First-principles data

r2SCAN meta-GGA run on monoclinic La5Pt5Au2 intermetallic in C2/m finished: worst-axis ρ0λ = 34.2 ×10⁻¹⁶ Ω m²
r2SCAN+rVV10 run on tetragonal Ca2PtBi intermetallic in P4/mmm finished: worst-axis ρ0λ = 48.4 ×10⁻¹⁶ Ω m²
r2SCAN+rVV10 run on Ti2PdBi in P-3m1 finished: worst-axis ρ0λ = 28.3 ×10⁻¹⁶ Ω m²
r2SCAN meta-GGA run on tetragonal Sc5ZnAl4 intermetallic in P4/mmm finished: worst-axis ρ0λ = 50.0 ×10⁻¹⁶ Ω m²
r2SCAN meta-GGA run on tetragonal barium gallium germanide Ba5Ga2Ge in I4/mcm finished: worst-axis ρ0λ = 119 ×10⁻¹⁶ Ω m², degree of spin polarization of the current = 40 %
r2SCAN+rVV10 run on orthorhombic strontium zinc antimonide SrZnSb2 in Pnma finished: worst-axis ρ0λ = 383 ×10⁻¹⁶ Ω m²
r2SCAN meta-GGA run on rhombohedral ordered Rb0.5K1.5O3 in R-3c finished: worst-axis ρ0λ = 179 ×10⁻¹⁶ Ω m², degree of spin polarization of the current = -100 %
r2SCAN meta-GGA run on orthorhombic calcium iridium phosphide CaIr5P2 in Immm finished: worst-axis ρ0λ = 23.3 ×10⁻¹⁶ Ω m²
r2SCAN meta-GGA run on monoclinic Pt3Ag5 intermetallic in C2/m finished: worst-axis ρ0λ = 15.8 ×10⁻¹⁶ Ω m²
r2SCAN meta-GGA run on tetragonal hafnium nickel telluride Hf2Ni9Te in P4/mmm finished: worst-axis ρ0λ = 257 ×10⁻¹⁶ Ω m²
r2SCAN meta-GGA run on ScTaSbO6 in P42nm finished: worst-axis ρ0λ = 50.5 ×10⁻¹⁶ Ω m²
r2SCAN meta-GGA run on monoclinic Nb2Pd4Au3 intermetallic in C2/m finished: worst-axis ρ0λ = 36.8 ×10⁻¹⁶ Ω m²